DFT results

Formula; Space group; Functional; Result
Zn4MnS5; P3m1, No. 156; GGA-PBE; "unit cell volume 412.2 Å³; number of formula units Z 2"
AgCuY2Se4; Cm, No. 8; DFT-LDA; unit cell volume (16 atoms) 364.3 Å³
Mo3TaTi2; Cmmm, No. 65; HSE; unit cell volume (Z = 2) 191.0 Å³
In3B2As5; I-4m2, No. 119; BLYP; "unit cell volume 478.1 Å³; number of atoms in the cell 20"
GeSiO4; P321, No. 150; GGA-PBEsol; "unit cell volume 201.1 Å³; number of formula units Z 2; volume per atom 16.76 Å³"
CuPdV2S4; P312, No. 149; PET-MAD-S 1.6 (machine-learned potential); "unit cell volume 383.4 Å³; number of atoms in the cell 24"
cubic palladium disulfide; -; GGA-PBE; "unit cell volume 211.7 Å³; number of atoms in the cell 12"
Mg23Y6; Fm-3m, No. 225; r²SCAN; unit cell volume (Z = 4) 2879 Å³
AuBe5-type ZrNi5; F-43m; revPBE+D3; "unit cell volume 287.8 Å³; number of atoms in the cell 24; volume per atom 11.99 Å³"
rubidium hexaiodoplatinate; Fm-3m, No. 225; GGA-PBEsol; "unit cell volume 1384 Å³; number of atoms in the cell 36; volume per atom 38.44 Å³"
Ni2HfLa; Amm2, No. 38; GAM; "unit cell volume 157.3 Å³; number of formula units Z 2"
Cu3AsS4; P-43m; HSE06+D3; "unit cell volume 140.5 Å³; number of atoms in the cell 8"
Cu2AuGeTe4; Aem2, No. 39; SevenNet-0 (machine-learned potential); "unit cell volume 901.7 Å³; number of atoms in the cell 32"
VLi2Se2; P-4m2, No. 115; GGA-PBEsol; unit cell volume (5 atoms) 102.6 Å³
cesium sodium hexacyanocobaltate(III); Fm-3m, No. 225; r²SCAN; "unit cell volume 1284 Å³; number of formula units Z 4"
Pt4PdFe4; I4/mmm, No. 139; MACE-MPA-0 (machine-learned potential); "unit cell volume 257.6 Å³; number of atoms in the cell 18"
MnScCsCl6; P312, No. 149; r²SCAN; "unit cell volume 291.5 Å³; number of atoms in the cell 9; volume per atom 32.39 Å³"
AgScTe2; P-3m1, No. 164; GGA-PBEsol; "unit cell volume 100.5 Å³; number of formula units Z 1"
ZrYAsS5; P21, No. 4; r²SCAN+rVV10; unit cell volume (Z = 2) 328.2 Å³
H4AlInCl10; P1, No. 1; rev-vdW-DF2; "unit cell volume 371.6 Å³; number of formula units Z 1; volume per atom 23.23 Å³"
calcium iodide; Pnnm, No. 58; GGA-PBE; "unit cell volume 255.8 Å³; number of formula units Z 2"
TiZr3N4; Pm-3m, No. 221; vdW-DF-cx; "unit cell volume 90.84 Å³; number of atoms in the cell 8"
MoSSe; P-3m1; PET-OMat-S+D3(BJ) (machine-learned potential); "unit cell volume (Z = 2) 111.5 Å³; volume per atom 18.58 Å³"
LaGeI; P-3m1; GGA-PBE; unit cell volume (6 atoms) 214.5 Å³
Pd2Ti2ZrHf; P4mm, No. 99; SevenNet-0 (machine-learned potential); "unit cell volume 109.5 Å³; number of formula units Z 1; volume per atom 18.26 Å³"
In5GaN6; P-4m2; PET-OMat-S (machine-learned potential); unit cell volume (Z = 1) 183.8 Å³
CrV7; I4/mmm, No. 139; PET-OMat-S (machine-learned potential); "unit cell volume 210.7 Å³; number of atoms in the cell 16"
Ag3RhSr4; R-3m, No. 166; HSE; unit cell volume (hexagonal axes, Z = 3) 692.9 Å³
AgCd; Pm-3m; AM05; "unit cell volume 36.24 Å³; number of formula units Z 1"
Al2SbP; I-42d; r²SCAN; "unit cell volume 392.0 Å³; number of formula units Z 4"
SiSn; P-6m2, No. 187; r²SCAN; "unit cell volume 108.4 Å³; number of atoms in the cell 4"
VBiPb2O6; Amm2, No. 38; SevenNet-0 (machine-learned potential); "unit cell volume 360.4 Å³; number of atoms in the cell 20"